Simulation summary

Within DFT (r2SCAN), Y3Mg3Rh2Ag [P-62m] is found to have an elastic constant (C11) of 106 GPa, an elastic constant (C12) of 59.1 GPa, an elastic constant (C13) of 65.1 GPa, an elastic constant (C33) of 104 GPa and an elastic constant (C44) of 35.6 GPa. Gd2HfS5 [#62] was studied in DFT (r2SCAN), where its elastic constant (C44) equals 55.7 GPa, its elastic constant (C55) equals 47.4 GPa and its elastic constant (C66) equals 52.2 GPa. Within DFT (r2SCAN), Cd5OS4 [#119] is found to have an elastic constant (C11) of 101 GPa, an elastic constant (C12) of 48.7 GPa, an elastic constant (C13) of 61.2 GPa, an elastic constant (C33) of 69.0 GPa, an elastic constant (C44) of 22.8 GPa and an elastic constant (C66) of 12.1 GPa. Within DFT (r2SCAN), Co4CuGa11 [P2/m] is found to have an elastic constant (C11) of 232 GPa, an elastic constant (C12) of 75.2 GPa, an elastic constant (C13) of 64.0 GPa, an elastic constant (C22) of 140 GPa, an elastic constant (C23) of 86.6 GPa and an elastic constant (C33) of 218 GPa. LiZnSb [F-43m] was studied in DFT (r2SCAN), where its elastic constant (C11) equals 80.4 GPa, its elastic constant (C12) equals 31.0 GPa and its elastic constant (C44) equals 37.5 GPa. Sr(BF4)2 [C2/m] was studied in DFT (r2SCAN), where its elastic constant (C46) equals -15.3 GPa. TiZn6Al [#65] was studied in DFT (r2SCAN), where its elastic constant (C44) equals 26.0 GPa, its elastic constant (C55) equals 76.5 GPa and its elastic constant (C66) equals 65.6 GPa. Within DFT (r2SCAN), MgNiRuGa [#47] is found to have an elastic constant (C11) of 238 GPa, an elastic constant (C12) of 135 GPa, an elastic constant (C13) of 105 GPa, an elastic constant (C22) of 294 GPa, an elastic constant (C23) of 83.4 GPa and an elastic constant (C33) of 254 GPa. Within r2SCAN+U, V2O3 [#45] is found to have an elastic constant (C44) of 94.2 GPa, an elastic constant (C55) of 91.9 GPa and an elastic constant (C66) of 93.7 GPa. C10H12N8S2Zn [#15] was studied in r2SCAN+rVV10, where its elastic constant (C11) equals 14.5 GPa, its elastic constant (C12) equals 10.5 GPa, its elastic constant (C13) equals 15.0 GPa, its elastic constant (C22) equals 14.7 GPa, its elastic constant (C23) equals 15.2 GPa and its elastic constant (C33) equals 24.3 GPa. Ga2Se2S [#9] was studied in DFT (r2SCAN), where its elastic constant (C11) equals 55.5 GPa, its elastic constant (C12) equals 15.1 GPa, its elastic constant (C13) equals 19.4 GPa, its elastic constant (C22) equals 47.6 GPa, its elastic constant (C23) equals 25.9 GPa and its elastic constant (C33) equals 101 GPa. Within DFT (r2SCAN), Sr2Mg3Pd2 [#12] is found to have an elastic constant (C11) of 56.6 GPa, an elastic constant (C12) of 28.7 GPa, an elastic constant (C13) of 26.6 GPa, an elastic constant (C22) of 69.0 GPa, an elastic constant (C23) of 41.5 GPa and an elastic constant (C33) of 65.3 GPa. CdVO3 [#62] was studied in r2SCAN+U, where its elastic constant (C11) equals 136 GPa, its elastic constant (C12) equals 102 GPa, its elastic constant (C13) equals 58.9 GPa, its elastic constant (C22) equals 188 GPa, its elastic constant (C23) equals 73.4 GPa and its elastic constant (C33) equals 108 GPa. ZnV2O4 [#8] was studied in r2SCAN+U, where its elastic constant (C11) equals 272 GPa, its elastic constant (C12) equals 144 GPa, its elastic constant (C13) equals 144 GPa, its elastic constant (C22) equals 288 GPa, its elastic constant (C23) equals 137 GPa and its elastic constant (C33) equals 312 GPa. AgAlSnSe4 [#74] was studied in DFT (r2SCAN), where its elastic constant (C11) equals 96.3 GPa, its elastic constant (C12) equals 32.9 GPa, its elastic constant (C13) equals 53.6 GPa, its elastic constant (C22) equals 114 GPa, its elastic constant (C23) equals 59.3 GPa and its elastic constant (C33) equals 80.5 GPa. Within r2SCAN+rVV10, ZrMo2O8 [#12] is found to have an elastic constant (C46) of -18.1 GPa.